Crystal, Symmetry, Theory, Unscreened free-electron (Drude) plasma energy [eV], Lowest of the three principal unscreened plasma energies [eV], First (lowest) plasmon energy [eV], Solar absorptance of an opaque sample [%], VLT (10 nm film) [%], Width of the energy range where the principal components of Re ε differ in sign [eV]
Zn3Rh4Hf, R-3m, DFT (r2SCAN), 4.76, 4.30, 14.27, 45, 26, 0.00